Computed values

We ran HISS on neutral antisite Mg on the Se sublattice in a sheet of CaMgP2Se6 (30-atom simulation cell) (remark: doubtful) and found that its electron affinity is 4.29 eV. We ran r2SCAN+rVV10 on CsRbSe2SnTe (No. 12) and found that its nearest neighbours (Sn–Se) is 2.47 Å, its nearest neighbours (Sn–Te) is 2.68 Å, its nearest neighbours (Rb–Se) is 3.47 Å and its nearest neighbours (Cs–Se) is 3.66 Å. When Cl5CrNa2O (No. 8) is calculated with PBEsol, the net moment is 0.11 μB per atom. We ran r2SCAN on Ag8Au2Zn (No. 12) and found that its volume is 17.0 Å³ per atom. We ran HSE06 on AsCdPSi (No. 24) and found that its computed smallest direct gap is 1.887 eV. We ran LDA on Ba3Tb2P4S16 (Pbcn) and found that its energy of formation is -1.25 eV per atom. When a tungsten diphosphide contact to 3C-SiC(110) is calculated with r2SCAN, the interface energy is 2.65 J/m². We ran HSE06 on the (10-10) surface plane of Be4NaO7Sb (No. 186) (a half layer of O termination above NaBeSbO, from the bulk band edges) and found that its surface electron affinity is 2.47 eV. When CuNb2O6 (No. 2) is calculated with r2SCAN, the rms displacement at 298 K (Cu, a) is 0.117 Å, the rms displacement at 298 K (Cu, b) is 0.071 Å, the rms displacement at 298 K (Cu, c) is 0.068 Å, the rms displacement at 298 K (Nb, a) is 0.059 Å, the rms displacement at 298 K (Nb, b) is 0.063 Å and the rms displacement at 298 K (Nb, c) is 0.067 Å. We ran r2SCAN on stillwellite-type BBaO5P and found that its bulk modulus is 89 GPa. We ran HSE06 on a Cl atom occupying an O lattice site in BaO3Zn2 (No. 71) (2c site (0.5, 0.5, 0)) and found that its transition level above valence band (+1/0) is 3.15 eV and its transition level below conduction band (+1/0) is 0.00 eV. When the (001) surface of Ti2GeO6 (C2/c) (10.1 Å film) is calculated with LDA (remark: doubtful: it includes the strain energy of another functional's geometry), the surface energy is 1.23 J/m². We ran LDA on ClCu2I (No. 115) and found that its highest zone-centre vibration of the computed cell is 238.8 cm⁻¹. We ran r2SCAN+rVV10 on Ba2BeNpS5 (Cmc21) and found that its energy of formation is -1.98 eV per atom. When Y2MnScS6 (P21/c) is calculated with r2SCAN, the rms displacement along one axis at 0 K (Y) is 0.043 Å, the rms displacement along one axis at 0 K (Mn) is 0.045 Å, the rms displacement along one axis at 0 K (Sc) is 0.047 Å and the rms displacement along one axis at 0 K (S) is 0.052 Å. We ran PBEsol on monoclinic FOSc (-1% equibiaxial strain in (001)) and found that its mean electron mass is 2.28 electron masses. When B3Li3Nd2O9 (No. 14) is calculated with r2SCAN, the mean electron mass is 3.70 electron masses. When CuF6Ge (No. 2) is calculated with r2SCAN, the lowest optical phonon at the zone centre (negative if imaginary) is 119.4 cm⁻¹. We ran r2SCAN on AuCuO4Y2 (No. 187) and found that its mean Bader basin volume (Y) is 12.7 Å³, its mean Bader basin volume (Cu) is 19.4 Å³, its mean Bader basin volume (Au) is 25.7 Å³ and its mean Bader basin volume (O) is 14.2 Å³. When the (11-20) surface plane of AlCoFe (No. 156) (AlCoFe termination above AlCoFe) is calculated with r2SCAN, the tensile surface stress averaged over directions is 1.8 N/m. We ran Boltzmann equation in r2SCAN+rVV10 on Sr11GaSb9 (Iba2) (temperature: 300) and found that its mean width of the phonons, as a share of their frequency, in r2SCAN with dispersion forces at 300 K is 2.1 % and its share of the lattice thermal conductivity that is tunnelling between modes in r2SCAN with dispersion forces at 300 K is 35 %. We ran r2SCAN on KO6TaU (No. 74) and found that its energy above hull is 55 meV/atom, its cohesive energy is 6.51 eV/atom, its density is 5.88 g/cm³ and its formation energy with spin-orbit coupling is -3.061 eV/atom. We ran r2SCAN on the (10-1) surface plane of O9Ti8 (No. 12) and found that its surface energy is 1.01 J/m². We ran r2SCAN+rVV10 on AuBa3P (No. 11) and found that its mean interband ε2 from 800 to 2500 nm is 11.